We ran PBE0+SOC on RbBaF3 [R3c, No. 161] and found that its minimum optical phonon frequency ω_min at the Γ point (imaginary modes negative) is 70.92 cm^-1.
When Ti4Pt4Ge3Si [Pmm2] is calculated with GGA-PBEsol, the minimum optical phonon frequency ω_min at the Γ point (imaginary modes negative) is 80.05 cm^-1.
We ran GGA-PBEsol on RbK3Zn2Se4 [Cm, No. 8] and found that its minimum optical phonon frequency ω_min at the Γ point (imaginary modes negative) is 61.42 cm^-1, its orientationally averaged electronic relative permittivity εr,∞ is 4.400 and its directionally averaged long-wavelength refractive index is 2.098.
We ran r²SCAN on YTi2InC [P4/mmm, No. 123] and found that its minimum optical phonon frequency ω_min at the Γ point (imaginary modes negative) is 80.33 cm^-1.
When SrHg2In2 [I4/mmm] is calculated with HSE12s, the minimum optical phonon frequency ω_min at the Γ point (imaginary modes negative) is 36.55 cm^-1.
We ran Stillinger-Weber (force field) on Cd6STe5 [C222, No. 21] and found that its minimum optical phonon frequency ω_min at the Γ point (imaginary modes negative) is 64.05 cm^-1.
We ran GGA-PBEsol on TiCuB [Cmcm] (-1.5% biaxial strain in the (001) plane) and found that its minimum optical phonon frequency ω_min at the Γ point (imaginary modes negative) is 192.4 cm^-1.
We ran PET-MAD-S 1.6 (machine-learned potential) on ordered In0.5Ga0.5Sb [P-4m2, No. 115] and found that its minimum optical phonon frequency ω_min at the Γ point (imaginary modes negative) is 41.02 cm^-1.